Computed values

Calculations on hexagonal BaCuBi (space group P6₃/mmc, #194) with r²SCAN+rVV10 yield a zz component of the Ba electric-field-gradient tensor in its principal axis system of -2.60 ×10²¹ V/m², an EFG asymmetry (Ba) of 0.00, a Ba quadrupolar coupling constant CQ (absolute value) of 14.8 MHz, a highest NQR transition frequency for Ba of 7.41 MHz, a zz component of the Cu electric-field-gradient tensor in its principal axis system of 7.67 ×10²¹ V/m² and an EFG asymmetry (Cu) of 0.00.
Calculations on Ba3Al2P4 (space group Pnma) with r²SCAN+rVV10 yield a zz component of the Al electric-field-gradient tensor in its principal axis system of -0.85 ×10²¹ V/m², an EFG asymmetry (Al) of 0.66, an Al quadrupolar coupling constant CQ (absolute value) of 3.01 MHz and a highest NQR transition frequency for Al of 0.842 MHz.
Calculations on monoclinic Sc₂V₄Zn₃C₃ (space group C2/c, #15) with DFT (r2SCAN) yield a zz component of the Sc electric-field-gradient tensor in its principal axis system of 3.11 ×10²¹ V/m², an EFG asymmetry (Sc) of 0.27, a Sc quadrupolar coupling constant CQ (absolute value) of 16.5 MHz and a highest NQR transition frequency for Sc of 3.52 MHz.
With DFT (r2SCAN), we obtain for Ba2CuZn3Ge4 (space group P-4m2) a zz component of the Ba electric-field-gradient tensor in its principal axis system of 2.60 ×10²¹ V/m², an EFG asymmetry (Ba) of 0.96, a Ba quadrupolar coupling constant CQ (absolute value) of 14.8 MHz, a highest NQR transition frequency for Ba of 8.47 MHz, a zz component of the Cu electric-field-gradient tensor in its principal axis system of -0.43 ×10²¹ V/m² and an EFG asymmetry (Cu) of 0.00.
Calculations on orthorhombic SrInAlS₄ (space group Cmcm, #63) with r²SCAN+rVV10 yield a zz component of the Sr electric-field-gradient tensor in its principal axis system of 4.29 ×10²¹ V/m², an EFG asymmetry (Sr) of 1, a Sr quadrupolar coupling constant CQ (absolute value) of 31.7 MHz, a highest NQR transition frequency for Sr of 4.83 MHz, a zz component of the In electric-field-gradient tensor in its principal axis system of 7.39 ×10²¹ V/m² and an EFG asymmetry (In) of 0.67.
With r²SCAN+rVV10, we obtain for C2H5Li2NO6S (space group Pna21) a zz component of the N electric-field-gradient tensor in its principal axis system of 1.96 ×10²¹ V/m², an EFG asymmetry (N) of 0.34, a N quadrupolar coupling constant CQ (absolute value) of 0.969 MHz, a highest NQR transition frequency for N of 0.808 MHz, a zz component of the S electric-field-gradient tensor in its principal axis system of -1.12 ×10²¹ V/m² and an EFG asymmetry (S) of 0.39.
With DFT (r2SCAN), we obtain for monoclinic CaMg₁₁Rh (space group C2/m, #12) a zz component of the Ca electric-field-gradient tensor in its principal axis system of -0.48 ×10²¹ V/m², an EFG asymmetry (Ca) of 0.31, a Ca quadrupolar coupling constant CQ (absolute value) of 0.475 MHz, a highest NQR transition frequency for Ca of 0.101 MHz, a zz component of the Rh electric-field-gradient tensor in its principal axis system of -0.66 ×10²¹ V/m² and an EFG asymmetry (Rh) of 0.13.
Calculations on hexagonal La₃IrGa₃Ge₂ (space group P6̄2m, #189) with DFT (r2SCAN) yield a zz component of the La electric-field-gradient tensor in its principal axis system of -4.61 ×10²¹ V/m², a La quadrupolar coupling constant CQ (absolute value) of 23.0 MHz, a highest NQR transition frequency for La of 4.82 MHz, a zz component of the Ga electric-field-gradient tensor in its principal axis system of -10.0 ×10²¹ V/m² and an EFG asymmetry (Ga) of 0.19.
Calculations on tetragonal Sc₂AgZn₂ (space group P4/mbm, #127) with DFT (r2SCAN) yield a zz component of the Zn electric-field-gradient tensor in its principal axis system of -1.37 ×10²¹ V/m², an EFG asymmetry (Zn) of 0.13, a Zn quadrupolar coupling constant CQ (absolute value) of 4.03 MHz and a highest NQR transition frequency for Zn of 1.21 MHz.
Calculations on orthorhombic Mg₃Ag₂Ga₃ (space group Cmcm, #63) with DFT (r2SCAN) yield a zz component of the Ag electric-field-gradient tensor in its principal axis system of 6.36 ×10²¹ V/m² and an EFG asymmetry (Ag) of 0.12.
With r²SCAN+U, we obtain for rhombohedral K₂NiTeO₆ (space group R3, #146) a zz component of the Ni electric-field-gradient tensor in its principal axis system of 2.88 ×10²¹ V/m², an EFG asymmetry (Ni) of 0.00, a Ni quadrupolar coupling constant CQ (absolute value) of 11.3 MHz, a highest NQR transition frequency for Ni of 5.63 MHz, a zz component of the Te electric-field-gradient tensor in its principal axis system of 2.95 ×10²¹ V/m² and an EFG asymmetry (Te) of 0.00.
With DFT (r2SCAN), we obtain for Au5In2Ge (space group P1) a zz component of the Ge electric-field-gradient tensor in its principal axis system of -3.47 ×10²¹ V/m², an EFG asymmetry (Ge) of 0.92, a Ge quadrupolar coupling constant CQ (absolute value) of 16.5 MHz and a highest NQR transition frequency for Ge of 2.54 MHz.
With r²SCAN+rVV10, we obtain for YCuTe2 (space group P3m1) a zz component of the Y electric-field-gradient tensor in its principal axis system of -0.024 ×10²¹ V/m², an EFG asymmetry (Y) of 0.00, a zz component of the Cu electric-field-gradient tensor in its principal axis system of -0.77 ×10²¹ V/m², an EFG asymmetry (Cu) of 0.00, a Cu quadrupolar coupling constant CQ (absolute value) of 4.08 MHz and a highest NQR transition frequency for Cu of 2.04 MHz.
Calculations on tetragonal SrCu₂(BO₃)₂ (space group I4̄2m, #121) with r²SCAN+U yield a zz component of the Sr electric-field-gradient tensor in its principal axis system of -0.50 ×10²¹ V/m², an EFG asymmetry (Sr) of 0.60, a Sr quadrupolar coupling constant CQ (absolute value) of 3.69 MHz, a highest NQR transition frequency for Sr of 0.598 MHz, a zz component of the Cu electric-field-gradient tensor in its principal axis system of -8.81 ×10²¹ V/m² and an EFG asymmetry (Cu) of 0.26.
Calculations on tetragonal YBiS (space group P4/nmm, #129) with r²SCAN+rVV10 yield a zz component of the S electric-field-gradient tensor in its principal axis system of 1.38 ×10²¹ V/m², an EFG asymmetry (S) of 0.00, a S quadrupolar coupling constant CQ (absolute value) of 2.32 MHz and a highest NQR transition frequency for S of 1.16 MHz.
With DFT (r2SCAN), we obtain for tetragonal RbAuF₄ (space group I4/mcm, #140) a zz component of the Rb electric-field-gradient tensor in its principal axis system of -0.78 ×10²¹ V/m², an EFG asymmetry (Rb) of 0.00, a Rb quadrupolar coupling constant CQ (absolute value) of 2.53 MHz, a highest NQR transition frequency for Rb of 1.26 MHz, a zz component of the F electric-field-gradient tensor in its principal axis system of 22.4 ×10²¹ V/m² and an EFG asymmetry (F) of 0.04.
Calculations on monoclinic Ni₂Cu₃Au₄ (space group C2/m, #12) with DFT (r2SCAN) yield a zz component of the Ni electric-field-gradient tensor in its principal axis system of -1.52 ×10²¹ V/m², an EFG asymmetry (Ni) of 0.31, a Ni quadrupolar coupling constant CQ (absolute value) of 5.97 MHz and a highest NQR transition frequency for Ni of 3.03 MHz.
Calculations on monoclinic Ba₃YAl₂O₈ (space group P2/c, #13) with DFT (r2SCAN) yield a zz component of the Y electric-field-gradient tensor in its principal axis system of -5.97 ×10²¹ V/m², an EFG asymmetry (Y) of 0.56, a zz component of the Al electric-field-gradient tensor in its principal axis system of -0.48 ×10²¹ V/m², an EFG asymmetry (Al) of 0.57, an Al quadrupolar coupling constant CQ (absolute value) of 1.71 MHz and a highest NQR transition frequency for Al of 0.485 MHz.
Calculations on orthorhombic Bi₂MnSbO₈ (space group Cmmm, #65) with r²SCAN+U yield a zz component of the Bi electric-field-gradient tensor in its principal axis system of 10.9 ×10²¹ V/m², an EFG asymmetry (Bi) of 0.14, a Bi quadrupolar coupling constant CQ (absolute value) of 112 MHz, a highest NQR transition frequency for Bi of 18.6 MHz, a zz component of the Mn electric-field-gradient tensor in its principal axis system of -0.55 ×10²¹ V/m² and an EFG asymmetry (Mn) of 0.93.
Calculations on orthorhombic KCuZnS₂ (space group Cmme, #67) with DFT (r2SCAN) yield a zz component of the K electric-field-gradient tensor in its principal axis system of 0.31 ×10²¹ V/m², an EFG asymmetry (K) of 0.08, a K quadrupolar coupling constant CQ (absolute value) of 0.451 MHz, a highest NQR transition frequency for K of 0.226 MHz, a zz component of the Cu electric-field-gradient tensor in its principal axis system of -11.4 ×10²¹ V/m² and an EFG asymmetry (Cu) of 0.34.
Calculations on LaPd2GeP (space group I4mm) with DFT (r2SCAN) yield a zz component of the La electric-field-gradient tensor in its principal axis system of -1.01 ×10²¹ V/m², an EFG asymmetry (La) of 0.00, a La quadrupolar coupling constant CQ (absolute value) of 5.03 MHz, a highest NQR transition frequency for La of 1.08 MHz, a zz component of the Ge electric-field-gradient tensor in its principal axis system of 6.35 ×10²¹ V/m² and an EFG asymmetry (Ge) of 0.00.
With DFT (r2SCAN), we obtain for orthorhombic Sc₃As₂Se (space group Immm, #71) a zz component of the As electric-field-gradient tensor in its principal axis system of 0.96 ×10²¹ V/m², an EFG asymmetry (As) of 0.39, an As quadrupolar coupling constant CQ (absolute value) of 7.21 MHz, a highest NQR transition frequency for As of 3.70 MHz, a zz component of the Se electric-field-gradient tensor in its principal axis system of -1.45 ×10²¹ V/m² and an EFG asymmetry (Se) of 0.10.
With r²SCAN+rVV10, we obtain for TlYSe2 (space group R-3m) a zz component of the Tl electric-field-gradient tensor in its principal axis system of -6.20 ×10²¹ V/m², an EFG asymmetry (Tl) of 0.00, a zz component of the Y electric-field-gradient tensor in its principal axis system of 0.77 ×10²¹ V/m², an EFG asymmetry (Y) of 0.00, a zz component of the Se electric-field-gradient tensor in its principal axis system of 2.50 ×10²¹ V/m² and an EFG asymmetry (Se) of 0.00.
With DFT (r2SCAN), we obtain for trigonal La₃Al₂RhO₉ (space group P3̄m1, #164) a zz component of the Al electric-field-gradient tensor in its principal axis system of 0.094 ×10²¹ V/m², an EFG asymmetry (Al) of 0.00, an Al quadrupolar coupling constant CQ (absolute value) of 0.335 MHz, a highest NQR transition frequency for Al of 0.100 MHz, a zz component of the Rh electric-field-gradient tensor in its principal axis system of 0.47 ×10²¹ V/m² and an EFG asymmetry (Rh) of 0.00.
With DFT (r2SCAN), we obtain for cubic NpAl₂ (space group Fd3̄m, #227) a zz component of the Al electric-field-gradient tensor in its principal axis system of 1.23 ×10²¹ V/m², an EFG asymmetry (Al) of 0.00, an Al quadrupolar coupling constant CQ (absolute value) of 4.36 MHz and a highest NQR transition frequency for Al of 1.31 MHz.
With r²SCAN+rVV10, we obtain for tetragonal KLi₂PSe₄ (space group I4̄2m, #121) a zz component of the K electric-field-gradient tensor in its principal axis system of 0.089 ×10²¹ V/m², an EFG asymmetry (K) of 0.00, a K quadrupolar coupling constant CQ (absolute value) of 0.130 MHz, a highest NQR transition frequency for K of 0.065 MHz, a zz component of the Li electric-field-gradient tensor in its principal axis system of 0.129 ×10²¹ V/m² and an EFG asymmetry (Li) of 0.00.
Calculations on SrZn2Al4 (space group Cmmm) with DFT (r2SCAN) yield a zz component of the Sr electric-field-gradient tensor in its principal axis system of 1.38 ×10²¹ V/m², an EFG asymmetry (Sr) of 0.61, a Sr quadrupolar coupling constant CQ (absolute value) of 10.2 MHz, a highest NQR transition frequency for Sr of 1.64 MHz, a zz component of the Zn electric-field-gradient tensor in its principal axis system of -1.09 ×10²¹ V/m² and an EFG asymmetry (Zn) of 0.62.
Calculations on wolframite-type FeNbO₄ with r²SCAN+U yield a zz component of the Fe electric-field-gradient tensor in its principal axis system of 1.79 ×10²¹ V/m², an EFG asymmetry (Fe) of 0.59, a zz component of the Nb electric-field-gradient tensor in its principal axis system of 8.27 ×10²¹ V/m², an EFG asymmetry (Nb) of 0.06, a Nb quadrupolar coupling constant CQ (absolute value) of 64.0 MHz and a highest NQR transition frequency for Nb of 10.7 MHz.
With DFT (r2SCAN), we obtain for La6Mg5Al (space group Cmmm) a zz component of the Al electric-field-gradient tensor in its principal axis system of -0.26 ×10²¹ V/m², an EFG asymmetry (Al) of 0.52, an Al quadrupolar coupling constant CQ (absolute value) of 0.920 MHz and a highest NQR transition frequency for Al of 0.263 MHz.
Calculations on orthorhombic GeO₂ (space group Ima2, #46) with DFT (r2SCAN) yield a zz component of the Ge electric-field-gradient tensor in its principal axis system of -1.37 ×10²¹ V/m², an EFG asymmetry (Ge) of 0.92, a Ge quadrupolar coupling constant CQ (absolute value) of 6.50 MHz and a highest NQR transition frequency for Ge of 1.01 MHz.
Calculations on tetragonal LaPd₈Cu₄ (space group I4/mmm, #139) with DFT (r2SCAN) yield a zz component of the Cu electric-field-gradient tensor in its principal axis system of 2.39 ×10²¹ V/m², an EFG asymmetry (Cu) of 0.20, a Cu quadrupolar coupling constant CQ (absolute value) of 12.7 MHz and a highest NQR transition frequency for Cu of 6.38 MHz.
Calculations on rhombohedral PbCd(SeO₃)₂ (space group R3̄, #148) with DFT (r2SCAN) yield a zz component of the Pb electric-field-gradient tensor in its principal axis system of 0.085 ×10²¹ V/m², an EFG asymmetry (Pb) of 0.00, a zz component of the Cd electric-field-gradient tensor in its principal axis system of -2.04 ×10²¹ V/m², an EFG asymmetry (Cd) of 0.00, a zz component of the Se electric-field-gradient tensor in its principal axis system of -34.1 ×10²¹ V/m² and an EFG asymmetry (Se) of 0.00.